1. Ru3 Ta1 in I4/mmm: WC unit cell volume 115.9 Å³, number of atoms in the cell 8
2. Ba2Sb3AsP2 in P1: PET-OMAD-S (machine-learned potential) volume of the unit cell 238.5 Å³, number of atoms in the cell 8